Compound, Symmetry, System, Functional, Remark, Result
Y2Ni2Ir, C2/c, -, r²SCAN, -, imaginary dielectric function ε_2 (interband only) at 0.5 eV 76; imaginary dielectric function ε_2 (interband only) at 0.75 eV 53; imaginary dielectric function ε_2 (interband only) at 1 eV 38; imaginary dielectric function ε_2 (interband only) at 1.25 eV 30; imaginary dielectric function ε_2 (interband only) at 1.5 eV 28; imaginary dielectric function ε_2 (interband only) at 2 eV 23
Rh4Cu15Au, P4/mmm, -, r²SCAN, -, imaginary dielectric function ε_2 (interband only) at 3 eV 11; imaginary dielectric function ε_2 (interband only) at 5 eV 5.6
Cd2SSe3Sn, No. 8, -, r²SCAN, doubtful, hole conductivity effective mass (directional harmonic mean) 0.466 m_e
O6Pb2SbTm, No. 148, mobile holes (h⁺), HSE06, -, (PF/τ)_max (300 K) 17 ×10¹⁰ W/(m K² s); (PF/τ)_max (600 K) 40 ×10¹⁰ W/(m K² s); (PF/τ)_max (900 K) 57 ×10¹⁰ W/(m K² s)
Hf3Ta2RuN6, P3m1, -, PBEsol, -, E_f -1.2 eV/atom
Bi2Pb5Se6Te2, No. 164, -, r²SCAN+rVV10, -, mean Bader charge on lead atoms 0.94 e; mean Bader charge on bismuth atoms 0.89 e; mean Bader charge on tellurium atoms -0.45 e; mean Bader charge on selenium atoms -0.93 e
CrAg8 intermetallic, No. 139, -, r²SCAN with spin–orbit coupling, -, spin-only saturation magnetization μ₀M_s 0.34 T
Sc3Au4Al7 intermetallic, No. 12, -, r²SCAN, -, elastic tensor component C46 -3.1 GPa
FeHfTaO6, P42nm, -, r²SCAN+U, -, distance to the convex hull 32 meV/atom; ρ_calc 8.11 g/cc; heat of formation with spin-orbit effects included -2.993 eV/atom
Ca3Tl intermetallic, No. 225, -, r²SCAN, -, Ca 3d PDOS at E_F (states/eV/Ca atom) 0.70; Tl 6s PDOS at E_F (states/eV/Tl atom) 0.008; Tl 6p PDOS at E_F (states/eV/Tl atom) 0.29
tantalum vanadium boride (Ta2V3B6), No. 65, -, r²SCAN, -, shear modulus G 231 GPa; tensile modulus 548 GPa; Poisson's ratio 0.19; ρ_calc 9.18 g/cc; bulk modulus −V(∂P/∂V) 290 GPa; elastic anisotropy index Aᵁ 0.10
BSe, -, sheet, N12-SX, -, ionisation energy 6.0 eV